DFT results

Q: What does MACE-MPA-0+D3(BJ) (machine-learned potential) give for O8 Sn3 Zr1 in I-42m, no. 121?
A: The cell volume (24 atoms) is 280.2 Å³.

Task: estimate the MACE-MPA-0 (machine-learned potential) result for CoFe in P-3m1.
Answer: cell volume (4 atoms) 47.21 Å³

Q: What does rVV10 give for Pd1 Te4 Ti1 in P2/m, no. 10?
A: The cell volume is 166.5 Å³, the number of atoms in the cell is 6 and the volume per atom is 27.75 Å³.

Task: estimate the DFT (r2SCAN) result for Ga1 Ge2 Mo1 in P42/mnm, no. 136.
Answer: cell volume 301.6 Å³, number of atoms in the cell 16 and volume per atom 18.85 Å³

Q: What does WC give for K1 Se2 Tl1 in I4/mcm, no. 140?
A: The cell volume (16 atoms) is 453.5 Å³.

Q: What does DFT (PBEsol) give for Pd2 Si2 Ti1 W1 in P21/m, no. 11?
A: The cell volume is 171.9 Å³, the number of formula units Z is 2 and the volume per atom is 14.32 Å³.

Q: What does BEEF-vdW give for Sc2Al3Ge2 in C2/m?
A: The cell volume is 250.2 Å³, the number of atoms in the cell is 14 and the volume per atom is 17.87 Å³.

Q: What does r2SCAN+rVV10 give for MgCN2 (magnesium carbodiimide) in I-42d, no. 122?
A: The cell volume is 121.3 Å³, the number of formula units Z is 4 and the volume per atom is 7.580 Å³.

Q: What does DFT (r2SCAN) give for Cu2 Hg1 S4 Ti1 in I-42m, no. 121?
A: The cell volume (16 atoms) is 322.7 Å³.

Q: What does DFT (PBEsol) give for wolframite-type scandium orthotantalate in P2/c, no. 13?
A: The cell volume is 139.2 Å³ and the number of atoms in the cell is 12.

Task: estimate the DFT (LDA) result for Cr3Si-type Nb3Rh.
Answer: cell volume (8 atoms) 130.6 Å³

Task: estimate the DFT (r2SCAN) result for Be1 Li2 O4 Ti1 in Pc, no. 7.
Answer: cell volume 155.0 Å³, number of atoms in the cell 16 and volume per atom 9.690 Å³

Task: estimate the DFT (r2SCAN) result for AgBO2 in Cc.
Answer: cell volume 228.3 Å³ and number of formula units Z 4

Task: estimate the DFT (r2SCAN) result for C2 Ga1 Ge1 Hf4 in P-6m2, no. 187.
Answer: cell volume 127.6 Å³, number of formula units Z 1 and volume per atom 15.95 Å³

Q: What does PBE+D3(BJ) give for Se2 Te2 V1 W1 in P3m1, no. 156?
A: The cell volume is 129.7 Å³ and the number of formula units Z is 1.

Q: What does DFT (PBEsol) give for CsK2Au3Br6 in C2/m?
A: The cell volume (Z = 2) is 1137 Å³.